First-principles data

a-Ti0.6Mg0.4O1.6 in contact with GaN; r2SCAN meta-GGA (remark: a learned potential made the glass); insulator density: 3.308 g/cm³; insulator's optical permittivity: 4.032
TaC (Cmcm); DFT (PBEsol); density of states within about 0.2 eV of the Fermi level: 0.273 states/eV per atom; mean Fermi velocity: 7.135 10⁵ m/s
cubic SiB6; PBE+D3 (remark: D3 may have made this false; from a calculation that gave no moduli); elastic constant C11: 428 GPa; elastic constant C12: 26.5 GPa; elastic constant C13: 26.5 GPa; elastic constant C33: 428 GPa; elastic constant C44: -12.3 GPa; elastic constant C66: -12.3 GPa
LaScHfIr2 (I-4m2); r2SCAN meta-GGA; plasma frequency: 2.65 eV; rms Fermi velocity: 2.90 ×10⁵ m/s; resistivity times mean free path: 21.9 ×10⁻¹⁶ Ω m²; lowest plasma frequency: 2.31 eV; highest plasma frequency: 2.81 eV; resistivity times mean free path along best axis: 19.5 ×10⁻¹⁶ Ω m²
NiAl2GeO6 (R3); HSE06 hybrid DFT (remark: the magnetic order is undecided); net moment: 0.20 μB per atom
LaYAuZn (P4mm); r2SCAN meta-GGA (remark: metallic, and in good metals electrons carry most of the heat); bulk over shear modulus: 2.42; longitudinal sound speed: 3.57 km/s; transverse sound speed: 1.84 km/s; mean sound speed: 2.06 km/s; Debye temperature: 211 K; minimum lattice thermal conductivity: 0.48 W/(m K)
BeS(100) on top of OsSb2(101); r2SCAN+rVV10; work of separation: 1.13 J/m²; shortest distance across: 2.31 Å; interface dipole: 0.65 eV
Nd3Th4N7 (R3); r2SCAN meta-GGA; least plasma energy over polarisations: 4.72 eV; ratio of the second-greatest to the greatest of the three principal plasma energies: 1; share of sunlight that a flat surface absorbs: 42 %; transmittance of daylight through a film 10 nm thick: 89 %; plasmonic quality −ε1/ε2 at 633 nm: 1.30; reflectance at 633 nm: 53 %
MgHf2Ir3 (P4/mmm); r2SCAN meta-GGA; field gradient Vzz (Mg): -0.28 ×10²¹ V/m²; field gradient's asymmetry (Mg): 0.00; quadrupole coupling size (Mg): 1.36 MHz; highest NQR line (Mg): 0.408 MHz; field gradient Vzz (Hf): 1.09 ×10²¹ V/m²; field gradient's asymmetry (Hf): 0.00
NiCoCrO4 (P4122); r2SCAN+U; rms displacement at 298 K (Ni, c): 0.063 Å; rms displacement at 298 K (Ni, perpendicular to c): 0.064 Å; rms displacement at 298 K (Co, c): 0.061 Å; rms displacement at 298 K (Co, perpendicular to c): 0.071 Å; rms displacement at 298 K (Cr, c): 0.058 Å; rms displacement at 298 K (Cr, perpendicular to c): 0.061 Å
SrNi2GeN (Cmcm); r2SCAN meta-GGA; states at the Fermi level: 0.48 per eV per atom
Mg3Pt12Sn (P4/mmm); r2SCAN meta-GGA; energy of formation: -0.57 eV per atom
ScIrSb (F-43m); r2SCAN meta-GGA; electrons per atom (filled shells, Sc 3d): 1.8; band centre from the Fermi level (filled shells, Sc 3d): -2.02 eV; electrons per atom (filled shells, Ir 5d): 8.2; band centre from the Fermi level (filled shells, Ir 5d): -2.48 eV; electrons per atom (filled shells, Sb 5s): 1.6; band centre from the Fermi level (filled shells, Sb 5s): -9.90 eV
CaYIn2Te4 (P2/m); r2SCAN+rVV10; elastic constant (C44): 33.5 GPa; elastic constant (C55): 32.7 GPa; elastic constant (C66): 19.9 GPa; elastic constant (C15): -10.5 GPa; elastic constant (C25): 9.9 GPa; elastic constant (C35): 0.4 GPa
SrCaPd2In4Si2 (C2); DFT (PBEsol); volume: 21.7 Å³ per atom
Ba2MgTeO6 (Fm-3m); r2SCAN meta-GGA; energy of formation: -2.52 eV per atom